DFT results

Q: What does r2SCAN give for MgCoIrAl (F-43m, No. 216) (remark: metallic, and in good metals electrons carry most of the heat)?
A: The bulk over shear modulus is 1.57, the longitudinal sound speed is 5.43 km/s, the transverse sound speed is 3.19 km/s, the mean sound speed is 3.53 km/s, the Debye temperature is 442 K and the minimum lattice thermal conductivity is 1.2 W/(m K).